Computed values

- In4Sb3P (space group #8): r2SCAN meta-GGA cell volume V 523.3 Å³, number of formula units Z 2, volume per atom 32.71 Å³
- Pb6SeTe5 (space group C2/m): DFT (PBE) cell volume V 825.2 Å³, number of formula units Z 2
- Au2PbSiSe4 (space group #23): MS0 cell volume V 453.1 Å³, number of atoms in the cell 16
- In3VNb2Hf6 (space group #65): PET-OMat-S (machine-learned potential) cell volume V 499.0 Å³, number of atoms in the cell 24, volume per atom 20.79 Å³
- Au4Sc3 (space group #139): HSE06 hybrid DFT cell volume V (14 atoms) 272.7 Å³, volume per atom 19.48 Å³
- alpha-NaFeO2-type BiKSe2: optB88-vdW cell volume V (hexagonal axes) 366.4 Å³, number of atoms in the cell 12
- SnFe4Ti2C (space group #123): r2SCAN meta-GGA cell volume V (Z = 1) 92.92 Å³, volume per atom 11.62 Å³
- Sn2CaS3 (space group #164): TM cell volume V (6 atoms) 144.0 Å³
- AlGa4N4Sb (space group #44): r2SCAN meta-GGA cell volume V (Z = 2) 270.3 Å³, volume per atom 13.51 Å³
- Zr2SiGe (space group Pmmm): DFT (PBE) cell volume V 75.18 Å³, number of formula units Z 1
- W2ZrN4 (space group #9): r2SCAN meta-GGA cell volume V 321.2 Å³, number of atoms in the cell 28
- ZnLa2BaO5 (space group #140): r²SCAN+D4 cell volume V (36 atoms) 547.9 Å³